[r2SCAN+rVV10 with HSE06 band edges] Bi2Se3O10(11-1)/ZnTe(110) heterointerface: valence band offset E_v(Bi2Se3O10) − E_v(ZnTe) = -2.79 eV
[r2SCAN+U] MnSi(BO3)2 [R-3]: rms thermal displacement of O atoms parallel to c at 298 K = 0.076 Å, 298 K rms displacement ⟨u_⊥c²⟩^(1/2) of oxygen atoms = 0.061 Å
[r2SCAN+rVV10 with HSE06 band edges] AgCuGa2Te2Se2 [C2], Si on Ga's site, site 2a at 0 0.51 0, in the growth that favours it most: formation energy E_f of the defect with charge +1 for a Fermi level at the top of the valence band = -0.02 eV, formation energy E_f of the defect with charge 0 for a Fermi level at the top of the valence band = 1.16 eV, formation energy E_f of the defect with charge -1 for a Fermi level at the top of the valence band = 2.64 eV
[PET-OMat-S (machine-learned potential)] ScRuCo2C [P4/mmm]: G_Hill = 109.4 GPa, Young's modulus (Voigt–Reuss–Hill average) = 278.6 GPa, elastic constant C11 = 345.9 GPa, elastic constant C12 = 127.0 GPa, elastic constant C13 = 115.4 GPa, elastic constant C33 = 449.9 GPa
[r²SCAN] PbYIO6 [P-31c]: electron effective mass for density of states calculations = 0.70 m₀, effective conduction band density of states (300 K) = 1.5e+19 cm^-3, E_CB2 − E_CB1 = 0.74 eV, hole effective mass = 0.71 m₀, valence-band density-of-states effective mass = 0.69 m₀, N_V (300 K) = 1.4e+19 cm^-3
[r2SCAN+rVV10] Ba3Ga2Sb4 [C2/c], Sb-121 Mossbauer data: site-averaged isomer shift δ_IS (rel. to InSb) = 0.63 mm/s
[r²SCAN] Ca3B2S6 [C2/c]: energy above the ground-state hull = 35 meV per atom, E_coh = 4.84 eV/atom, ρ_calc = 2.44 g/cm3
[r2SCAN+U and HSE06] NiSiO3 [C2/c]: frequency ω of the strongest infrared-active mode = 914 cm⁻¹, intensity of the strongest IR band = 613 km/mol, IR intensity summed over all modes = 3449 km/mol, highest polar LO phonon frequency = 1136 cm⁻¹
[r2SCAN-L] cubic Mn3Ga [Fm-3m], (111) plane strained biaxially by +1%: net magnetization = 0.00 μB/atom [lab value: Mn3Ga (cubic D0_3, Fm-3m): saturation moment per atom 0.133 μB (film, 300 K, on V-buffered MgO, possible atomic disorder)]
[r2SCAN+U] NiHfF6 [Fm-3m]: largest sphere-integrated spin magnetisation = 1.77 Bohr magnetons
[r²SCAN] Ba3ZnTiWO9 [P63mc]: enthalpy of formation = -2.93 eV/atom
[r²SCAN] TiMnPd2 [I4/mmm]: d ln μ/d ln V of the magnetic moment μ = 0.63, bulk modulus = 153 GPa
[r²SCAN] YCoAl5 [P4/mmm]: elastic constant C11 = 215 GPa, elastic constant C12 = 40.4 GPa, elastic constant C13 = 42.6 GPa, elastic constant C33 = 218 GPa, elastic constant C44 = 74.0 GPa, elastic constant C66 = 73.6 GPa
[SevenNet-l3i5 (machine-learned potential)] HfPdCuIn [F-43m], +4.5% biaxial strain parallel to (110), zero out-of-plane strain: strain energy E_s = 54.40 meV per atom, mean in-plane stress σ_∥ (positive = tensile) = 10.11 GPa
[r²SCAN] PtAuZn2 [Pmm2]: enthalpy of formation = -0.40 eV/atom
[r2SCAN+rVV10] Ca2MnI6 [R-3]: enthalpy of formation = -1.77 eV/atom
[r²SCAN] Zr3ON [R-3]: elastic constant C11 = 352 GPa, elastic constant C12 = 111 GPa, elastic constant C13 = 122 GPa, elastic constant C33 = 337 GPa, elastic constant C44 = 106 GPa, elastic constant C14 = -10.5 GPa
[r²SCAN] TmPS [Pnma]: root-mean-square displacement of Tm along one axis at 0 K = 0.032 Å, root-mean-square displacement of P along one axis at 0 K = 0.049 Å, root-mean-square displacement of S along one axis at 0 K = 0.046 Å
[r2SCAN+U] UMoO4 [Cmmm]: effective mass of holes in the c direction = 1.0 m₀, hole effective mass along the a axis = 2.1 m₀, hole effective mass along [010] = 3.1 m₀
[r²SCAN] Ni2GaSb [P-6m2], constrained to the Ni2SnSb lattice: mean nearest-neighbour distance = 2.537 Å, average of the 6 shortest interatomic distances from the Ga site = 2.588 Å
[r²SCAN] ordered Sc0.25Ga0.75N [Cm], (010) face, terminated by ScGa3N4 over ScGa3N4, from the bulk band edges: surface ionisation energy = 5.29 eV
[r2SCAN+rVV10] BiCrSe3 [P21/m]: monolayer IP = 5.63 eV, single-layer electron affinity = 4.98 eV, monolayer total magnetic moment = 3 μB per formula unit, monolayer thickness excluding van der Waals radii = 6.54 Å, lattice strain on going from bulk to free-standing monolayer = 0.0 %, layer-to-layer distance in the crystal = 9.47 Å
[PET-OMat-S (machine-learned potential)] Ba4Cu3Ag3 [P2/m], 1:1 superlattice: atomic volume = 32.1 Å3/atom
[a dielectric-dependent hybrid + SOC] BaSnxTi1−xO3 (x = 0.75)–BaxPb1−xSnO3 (x = 0.5) heterointerface, strained to KTa0.75Nb0.25O3 (001) (remark: this method failed a lab check: barrier for electrons): conduction band offset E_c(Ba0.5Pb0.5SnO3) − E_c(BaSn0.75Ti0.25O3) = -0.957 eV
[r²SCAN] NbRe [Pm-3m]: Drude plasma frequency = 5.47 eV, rms electron group velocity at E_F = 9.15 ×10⁵ m/s, interconnect figure of merit ρλ = 15.1 ×10⁻¹⁶ Ω m²
[r²SCAN] La4Ni2Al5 [P2/m]: calculated band gap E_g = 0.00 eV
[EAM (force field)] Co4Ni3Pt3Cu2 [I4/mmm]: K_0 = 189 GPa
[DD-RSH-CAM] lithiowodginite (LiTa3O8), Ta_Li: E(4+/3+) - E_VBM = 4.69 eV, E_CBM - E(4+/3+) = 1.39 eV, E(3+/2+) - E_VBM = 5.02 eV, E_CBM - E(3+/2+) = 1.06 eV
[r2SCAN+rVV10] La6InSb2Te3 [C2/m]: elastic constant C46 = -10.3 GPa
[r²SCAN] Mg2ZrZn4 [Immm]: reflectance at 450 nm = 60 %, reflectance at 550 nm = 58 %, reflectance at 633 nm = 61 %, reflectance at 650 nm = 62 %
[r²SCAN] CsLi2BS3 [Pnma]: elastic constant C11 = 32.0 GPa, elastic constant C12 = 14.3 GPa, elastic constant C13 = 23.1 GPa, elastic constant C22 = 38.4 GPa, elastic constant C23 = 13.7 GPa, elastic constant C33 = 45.9 GPa
[r2SCAN + SOC] Ca2NH [Fd-3m], mobile electrons: thermoelectric power (TEP) at 300 K with doping of 1e+18 per cubic centimetre = -558 μV/K, thermoelectric power (TEP) at 300 K with doping of 1e+19 per cubic centimetre = -361 μV/K, thermoelectric power (TEP) at 300 K with doping of 1e+20 per cubic centimetre = -174 μV/K, thermoelectric power (TEP) at 300 K with doping of 1e+21 per cubic centimetre = -61 μV/K